First-principles data

| Formula | Space group | Functional | Result |
|---|---|---|---|
| SrPtGa | P63/mmc | MS2 | volume of the unit cell (Z = 2) 143.2 Å³ |
| In3Ag8Sb | R3m | SG4 | volume of the unit cell (hexagonal axes, 36 atoms) 699.9 Å³; volume per atom 19.44 Å³ |
| Sn2Zn3Te5 | C2/m | r²SCAN | volume of the unit cell (Z = 2) 535.7 Å³ |
| GeSi3 | Imm2 | RPBE | volume of the unit cell 348.6 Å³; number of formula units Z 4; volume per atom 21.79 Å³ |
| Au2ZnSiSe4 | Pmn21 | GGA-PBEsol | volume of the unit cell 371.4 Å³; number of atoms in the cell 16 |
| Zr2CoSi2 | C2/m | HISS | volume of the unit cell (Z = 4) 311.7 Å³; volume per atom 15.58 Å³ |
| B4N3Sb | Imm2 | PBE+D3(BJ) | volume of the unit cell (Z = 2) 213.5 Å³ |
| CsNa5As2 | P3m1 | r²SCAN+rVV10 | volume of the unit cell 239.3 Å³; number of formula units Z 1; volume per atom 29.91 Å³ |
| AgCuSr2Ba2Sb2 | P-4m2 | GGA-PBEsol | volume of the unit cell 254.1 Å³; number of atoms in the cell 8 |
| Ni3PtSi4 | Pm | GGA-PBEsol | volume of the unit cell 101.3 Å³; number of formula units Z 1 |
| NbCs2OBr5 | P4/nmm | r²SCAN | volume of the unit cell 627.8 Å³; number of atoms in the cell 18 |
| SnMn3 | P63/mmc | GGA-PBEsol | volume of the unit cell (Z = 2) 106.0 Å³ |
| PbO2 | R-3m | r²SCAN | volume of the unit cell (hexagonal axes) 122.1 Å³; number of formula units Z 3 |
| PbTlTeBr | R3m | PET-OMAD-S (machine-learned potential) | volume of the unit cell (hexagonal axes, 12 atoms) 416.1 Å³; volume per atom 34.68 Å³ |
| UIr2Ge2 | P4/nmm | r²SCAN | volume of the unit cell 179.4 Å³; number of atoms in the cell 10 |
| clinopyroxene MgFeSi2O6 | C2/c | r²SCAN+U | volume of the unit cell 414.8 Å³; number of atoms in the cell 40 |
| MoAl2 | I4/mmm | vdW-DF-C09 | volume of the unit cell (Z = 2) 91.72 Å³ |
| Cr2MoN3 | Immm | GGA-PBE | volume of the unit cell (Z = 2) 112.0 Å³ |
| SnNbHf2 | Cmcm | r²SCAN | volume of the unit cell (Z = 4) 328.3 Å³ |
| Pd6LaAs | P4/mmm | r²SCAN | volume of the unit cell (Z = 1) 135.5 Å³; volume per atom 16.93 Å³ |
| SnF2 | P41212 | GGA-PBE | volume of the unit cell (Z = 4) 239.9 Å³; volume per atom 19.99 Å³ |
| Cd3MgS3Se | P3m1 | WC | volume of the unit cell 202.7 Å³; number of formula units Z 1 |
| beta-Co2As2O7 | - | PET-OMat-S (machine-learned potential) | volume of the unit cell 271.0 Å³; number of formula units Z 2 |
| Sn2Pb2SeTe3 | R3m | MACE-MPA-0 (machine-learned potential) | volume of the unit cell (hexagonal axes) 788.7 Å³; number of atoms in the cell 24 |
| CO2 | Pbcn | SevenNet-0+D3(BJ) (machine-learned potential) | volume of the unit cell (Z = 4) 177.0 Å³ |
| V2CdO4 | Fddd | r²SCAN | volume of the unit cell 656.9 Å³; number of formula units Z 8 |
| SnGe2SeTe2 | Cm | GGA-PBE | volume of the unit cell (Z = 2) 338.7 Å³ |
| half-Heusler SnPtTi | - | PBE0 | volume of the unit cell 234.4 Å³; number of formula units Z 4 |
| AgCoMg2 | P4/mmm | GGA-PBEsol | volume of the unit cell 61.70 Å³; number of atoms in the cell 4; volume per atom 15.42 Å³ |
| TiSnS2Se2 | P3m1 | rev-vdW-DF2 | volume of the unit cell 138.1 Å³; number of formula units Z 1 |
| Al3Ni4Sc2 | Cmce | r²SCAN | volume of the unit cell (36 atoms) 515.9 Å³; volume per atom 14.33 Å³ |
| Ag2MgGeO4 | C2/m | r²SCAN | volume of the unit cell 191.2 Å³; number of atoms in the cell 16 |